| Compound | Method | Unrelaxed W_sep [J/m2] | Interface distance d [Å] | Contact work function [eV] | Shift of the vacuum level caused by the 2D overlayer [eV] |
|---|---|---|---|---|---|
| single-layer PdSe2 in contact with In(101) | r2SCAN+rVV10 | 0.635 | 2.68 | 3.94 | 0.519 |
| single-layer MoTe2 in contact with Hf(0001) | r2SCAN+rVV10 | 1.541 | 2.671 | 4.554 | -0.279 |
| single-layer GeSe in contact with ZrN(100) | r2SCAN+rVV10 | 1.161 | 3.021 | 2.199 | 1.470 |
| monolayer GeSe on Cu(111) | r2SCAN+rVV10 | 1.19 | 2.44 | 5.00 | -0.494 |
| single-layer MoSSe (S side down) in contact with NbN(100) | r2SCAN+rVV10 | 1.353 | 2.686 | 3.202 | 0.870 |
| single-layer GeS in contact with In(101) | r2SCAN+rVV10 | 0.490 | 3.06 | 3.95 | 0.187 |
| single-layer WSSe (Se side down) in contact with graphite | r2SCAN+rVV10 | 0.329 | 3.59 | 4.29 | 0.903 |
| single-layer ZrSe2 in contact with PdBi2 | r2SCAN+rVV10 | 0.475 | 3.118 | 3.791 | 1.314 |